First-principles data

At the r2SCAN+rVV10 level, ScSiSe3 [No. 148] shows a heat capacity at 50 K and constant volume of 34.5 J/(mol K), a heat capacity at 100 K and constant volume of 72.0 J/(mol K), a heat capacity at 200 K and constant volume of 102.5 J/(mol K), a heat capacity at 298 K and constant volume of 113.0 J/(mol K), a heat capacity at 600 K and constant volume of 121.5 J/(mol K) and a heat capacity at 1000 K and constant volume of 123.5 J/(mol K).
According to r2SCAN+U, Ca3MgFe2(CO3)6 [No. 2] has a heat capacity at 50 K and constant volume of 72 J/(mol K), a heat capacity at 100 K and constant volume of 213 J/(mol K), a heat capacity at 200 K and constant volume of 378 J/(mol K), a heat capacity at 298 K and constant volume of 468 J/(mol K), a heat capacity at 600 K and constant volume of 618 J/(mol K) and a heat capacity at 1000 K and constant volume of 690 J/(mol K).
According to r²SCAN, Y4NiSeS2 [P2/m] has an energy above hull (E_hull) of 60 meV per atom, an E_coh of 5.40 eV atom⁻¹, a density of states at the Fermi level of 0.53 per eV per atom, an unenhanced Sommerfeld coefficient γ of 10.08 mJ/(mol K²) and a ρ_calc of 5.21 g/cm³.
At the r²SCAN level, CaIrCuSi2 [No. 119] shows an energy above hull (E_hull) of 68 meV per atom, an E_coh of 5.15 eV atom⁻¹, a density of states at the Fermi level of 0.38 per eV per atom, an unenhanced Sommerfeld coefficient γ of 4.50 mJ/(mol K²), a ρ_calc of 7.12 g/cm³ and a formation energy per atom including spin-orbit coupling of -0.653 eV atom⁻¹.
At the PBEsol+DMFT level, Ti3TaN [No. 221] shows an electronic specific heat coefficient C_el/T of 7.360 mJ/(mol K²).
At the r2SCAN+rVV10 level, Ag2InSnSe4 [No. 31] shows an energy above hull (E_hull) of 89 meV per atom, an E_coh of 3.25 eV atom⁻¹, a density of states at the Fermi level of 0.20 per eV per atom, an unenhanced Sommerfeld coefficient γ of 3.76 mJ/(mol K²), a ρ_calc of 5.65 g/cm³ and a formation energy per atom including spin-orbit coupling of -0.335 eV atom⁻¹.
According to PBEsol+DMFT, TiCoGa2 (001) [No. 63] (6.2 Å thick film) has an electronic specific heat coefficient C_el/T of 9.392 mJ/(mol K²).
At the r²SCAN level, LiScPd2 [P4/mmm] shows an energy above hull (E_hull) of 0.0 meV per atom, an E_coh of 4.20 eV atom⁻¹, a density of states at the Fermi level of 0.33 per eV per atom, an unenhanced Sommerfeld coefficient γ of 3.12 mJ/(mol K²) and a ρ_calc of 7.05 g/cm³.
At the r2SCAN+rVV10 level, BaSr2MgO [No. 123] shows an energy above hull (E_hull) of 90 meV per atom, an E_coh of 3.32 eV atom⁻¹, a density of states at the Fermi level of 0.58 per eV per atom, an unenhanced Sommerfeld coefficient γ of 6.85 mJ/(mol K²) and a ρ_calc of 3.77 g/cm³.
According to r²SCAN, L12 PdCu3 [No. 221] has an electron–phonon coupling constant λ of 0.13, a percentage of the electron-phonon coupling constant λ from the three lowest branches of 35 %, a superconducting T_c of 0.00 K, a T_c^aniso of 0.00 K, an electronic heat capacity coefficient renormalised by electron-phonon coupling of 4.1 mJ/(K² mol of formula units) and a total density of states at E_F (spin up + spin down) of 0.39 per eV per atom. As measured, PdCu3 (Fm-3m) has a Sommerfeld coefficient of 3.08 mJ/(mol K²) (disordered).
According to r²SCAN, Y3RuN [Cmcm] has an energy above hull (E_hull) of 112 meV per atom, an E_coh of 5.56 eV atom⁻¹, a density of states at the Fermi level of 0.41 per eV per atom, an unenhanced Sommerfeld coefficient γ of 4.85 mJ/(mol K²) and a ρ_calc of 6.30 g/cm³.
According to r²SCAN, TiGaAl [No. 63] has an energy above hull (E_hull) of 77 meV per atom, an E_coh of 4.11 eV atom⁻¹, a density of states at the Fermi level of 0.56 per eV per atom, an unenhanced Sommerfeld coefficient γ of 3.99 mJ/(mol K²) and a ρ_calc of 5.05 g/cm³.
According to r2SCAN+rVV10, Y6Ge2AsTe3 [No. 12] has an energy above hull (E_hull) of 0.0 meV per atom, an E_coh of 5.29 eV atom⁻¹, a density of states at the Fermi level of 0.19 per eV per atom, an unenhanced Sommerfeld coefficient γ of 5.5 mJ/(mol K²), a ρ_calc of 5.79 g/cm³ and a formation energy per atom including spin-orbit coupling of -1.560 eV atom⁻¹.
According to PBEsol+DMFT, chromium monosilicide (CrSi) [No. 14] (-3% uniaxial deformation along [100]) has an electronic specific heat coefficient C_el/T of 3.622 mJ/(mol K²).
At the r2SCAN+rVV10 level, Sr3Hg2Sb4 [No. 12] shows an energy above hull (E_hull) of 0.0 meV per atom, an E_coh of 2.88 eV atom⁻¹, a density of states at the Fermi level of 0.13 per eV per atom, an unenhanced Sommerfeld coefficient γ of 2.79 mJ/(mol K²), a ρ_calc of 6.87 g/cm³ and a formation energy per atom including spin-orbit coupling of -0.840 eV atom⁻¹.
According to r2SCAN+rVV10, HfNb2Te4Se2 [P3m1] has an energy above hull (E_hull) of 79 meV per atom, an E_coh of 4.76 eV atom⁻¹, a density of states at the Fermi level of 0.23 per eV per atom, an unenhanced Sommerfeld coefficient γ of 4.86 mJ/(mol K²), a ρ_calc of 6.86 g/cm³ and a formation energy per atom including spin-orbit coupling of -0.797 eV atom⁻¹.